First-principles data

Crystal & Symmetry & System & Method & Remark & Result \\
\hline
Zr2Co2Ni & Immm, #71 & +0.8% (001) biaxial strain & PBEsol & - & density of states within about 0.2 eV of the Fermi level 1.156 states/eV per atom; energy relative to the unstrained cell 1.249 meV/atom; mean in-plane stress, positive in tension 1.657 GPa \\
C15H22O & P2_1, #4 & - & r2SCAN+rVV10 & - & theoretical least direct gap 3.48 eV \\
InV2O5(001) slab & Cmcm, #63 & terminated by half a layer of InO over O & r2SCAN & - & work function 5.1 eV \\
Tb2SnS5 & Pbam, #55 & - & r2SCAN & - & shear modulus 49 GPa; Young's modulus 122 GPa \\
chalcopyrite CuGaSe2 & - & - & r2SCAN with spin–orbit coupling & The undoped crystal's own electrons and holes change the coefficient by 10 μV/K or more up to 10¹⁸ per cm³ at 600 K and up to 10¹⁹ at 900 K, and the second set's often at heavier doping and lower temperature too. Those values, of which some even have their sign reversed, hang on the gap, and on giving electrons and holes the same relaxation time. r2SCAN usually makes a gap too narrow. HSE06 gives these bands a gap of 1.30 eV & undoped Seebeck coefficient (a, 300 K) -731 μV/K; undoped Seebeck coefficient (a, 600 K) -355 μV/K; undoped Seebeck coefficient (a, 900 K) -228 μV/K; undoped Seebeck coefficient (c, 300 K) -627 μV/K; undoped Seebeck coefficient (c, 600 K) -342 μV/K; undoped Seebeck coefficient (c, 900 K) -222 μV/K \\
Ti8AlC4(310) slab & I4/m, #87 & - & r2SCAN & - & surface energy 2.2 J/m² \\
Cd2PtO4 & Pbam, #55 & - & r2SCAN & - & energy above hull 0.0 meV/atom; cohesive energy 3.80 eV/atom; density 9.37 g/cm³; formation energy with spin-orbit coupling -1.070 eV/atom \\
Cu5ZnIn2 & P4/mmm, #123 & - & r2SCAN & - & states at the Fermi level 0.22 per eV per atom \\
Nb3IrN & Cmcm, #63 & - & r2SCAN & - & interband ε2 (3 eV) 19; interband ε2 (5 eV) 13 \\
PbY2TiTa2O12 & P21 & - & r2SCAN & - & bulk modulus 153 GPa \\
Ca4Bi2O & I4/mmm & +4.5% biaxial strain in the (100) plane, other dimensions held & HSE06 & - & theoretical smallest direct gap 1.348 eV; energy relative to the unstrained cell 33.80 meV/atom; mean in-plane stress, positive in tension 4.186 GPa \\
AlVO4 & P-1, #2 & Al 2p XPS peak, reference: aluminium, in space group 225 & r2SCAN & - & binding energy from the valence band top 71.95 eV; binding energy shift -0.75 eV; initial state part of the shift -2.93 eV; screening part of the shift 2.18 eV \\
LiAgCuBr4 & Imma, #74 & - & r2SCAN+rVV10 shifted to the HSE06 gap & - & theoretical onset above band gap 0.39 eV; onset of direct absorption at 10 per μm 1.76 eV; direct absorption at 589 nm 37 per μm; efficiency of an ideal solar cell 0.5 μm thick by direct absorption 21.9 % \\
NbVSb4 & Cm & - & r2SCAN & - & quadrupole coupling size (V) 4.77 MHz; highest NQR line (V) 1.02 MHz \\
Ni5CoS8 & F-43m, #216 & - & r2SCAN & - & volume 15 Å³ per atom \\
CaSeS & Cmcm, #63 & - & r2SCAN+D3(BJ) & - & formation energy -1.5 eV per atom \\
Ba2SrIn & P4mm, #99 & - & r2SCAN & - & bulk modulus 15 GPa \\
Rb2O2 & Immm, #71 & electrons in the conduction band & HSE06 with spin–orbit coupling & - & highest power factor over relaxation time (300 K) 7.3 ×10¹⁰ W/(m K² s); highest power factor over relaxation time (600 K) 18 ×10¹⁰ W/(m K² s); highest power factor over relaxation time (900 K) 29 ×10¹⁰ W/(m K² s) \\
MgZn4S4Se & R3m, #160 & - & LC-ωPBE & - & theoretical smallest direct gap 7.612 eV \\
SmCuP2 & I4/mmm, #139 & electrons in the conduction band & r2SCAN with spin–orbit coupling & The undoped crystal's own electrons and holes change the coefficient by 10 μV/K or more up to 10²¹ per cm³ at 300 K, up to 10²¹ at 600 K and up to 10²¹ at 900 K, and the second set's often at heavier doping and lower temperature too. Those values, of which some even have their sign reversed, hang on the overlap, and on giving electrons and holes the same relaxation time. r2SCAN can close a real gap. In the DFT code and without spin-orbit coupling, HSE06 gives these bands no gap & highest power factor over relaxation time (300 K) 0.023 ×10¹⁰ W/(m K² s); highest power factor over relaxation time (600 K) 1.2 ×10¹⁰ W/(m K² s); highest power factor over relaxation time (900 K) 3.8 ×10¹⁰ W/(m K² s) \\
GdNi9In2 & P4/mbm, #127 & - & r2SCAN & - & theoretical band gap 0.0 eV \\
Pr3GdAl4O12 & R32, #155 & - & r2SCAN & - & effective density of valence states at 300 K 3.2e+20 per cm³; distance to the next valence band of its spin 0.09 eV; distance to the valence top of the other spin 0.01 eV \\
Li2Fe3(P2O7)2 & P21/c & - & r2SCAN+U & - & formation energy -2.3 eV per atom \\
GdNi2O4(100) slab & Fd-3m, #227 & - & r2SCAN & - & surface energy 1.0 J/m² \\
Ti5ON3 & R3m, #160 & - & r2SCAN & - & bulk modulus 239 GPa \\
AgCd2GaS4(31-1) slab & Cm, #8 & - & r2SCAN & - & surface energy 0.4 J/m² \\
SrLaCuS3 & Cmcm, #63 & -0.8% [010] uniaxial strain & PET-OMAD-S (machine-learned potential) & - & energy relative to the unstrained cell 0.185 meV/atom; uniaxial stress, positive in tension -0.327 GPa \\
GaP & - & Mg-vacancy pair (MgGa–VGa) & r2SCAN & Mg_Ga–v_Ga(-1) can rearrange into a lower defect; Mg_Ga–v_Ga can rearrange into a lower defect & transition level above valence band (-1/-2) 0.56 eV \\
CaAl2Ge2 & P-3m1, #164 & using the YAl2Ge2 cell parameters & HSE06 & - & lowest optical phonon at the zone centre (negative if imaginary) 92.85 cm⁻¹ \\
Ti4Rh5Al & P4/mmm & (101) surface, 11.5 Å film & PBEsol & - & surface energy 2.5 J/m² \\
CoSn2 & I4/mcm, #140 & - & r2SCAN & - & field gradient Vzz (Co) -1.24 ×10²¹ V/m²; field gradient's asymmetry (Co) 0.00; quadrupole coupling size (Co) 12.6 MHz; highest NQR line (Co) 2.70 MHz; field gradient Vzz (Sn) -10.4 ×10²¹ V/m²; field gradient's asymmetry (Sn) 0.10 \\
HfNb2 & I4/mmm & - & r2SCAN & - & permittivity at 633 nm (ε1) -5.2; permittivity at 633 nm (ε2) 19 \\